Calculated properties

1. ordered Mg0.75Zn0.25O in Cmmm, +1% strain applied along the [100] axis: DFT (PBE) longest distance from Zn to its first shell of neighbours 2.176 Å, mean transverse strain -0.227 %
2. LiLaO(OH)2 in P21/m: hybrid DFT (HSE06) volume 15 Å³ per atom
3. lead monoxide in P63mc: HSE06@PBE theoretical band gap 2.5 eV [experimental value: PbO (phase not stated): band gap = 2.8 eV]
4. MnFeCo2 in Fm-3m, double counting: fixed, kelvin: 600: PBEsol+DMFT at 600 K with a fixed double counting, paramagnetic paramagnet's gap by DMFT 0.0 eV, paramagnet's largest lasting local moment along one axis by DMFT 3.3 μB, largest instantaneous local moment along one axis by DMFT 3.50 μB
5. B2NAs in P-4m2, -2% equibiaxial strain in (001): DFT (PBEsol) elastic Debye temperature 948.2 K
6. MoNi in P21/m, no spin: DFT (r2SCAN) density 9.97 g/cm³, cohesive energy 5.14 eV/atom, states at Fermi level 0.889 per eV per atom
7. MgPd4InAl in P4/mmm: DFT (r2SCAN) density 8.56 g/cm³, cohesive energy 4.08 eV/atom, states at Fermi level 0.308 per eV per atom
8. 4H-SiC grown at T = 2050 °C with anion share 1 and doped with Al to 10^20.1 cm^-3: r2SCAN log10 of the holes per cm³ 19.57, acceptor level 0.160 eV, log10 of the compensating charge per cm³ 15.37, supersaturation -0.434 eV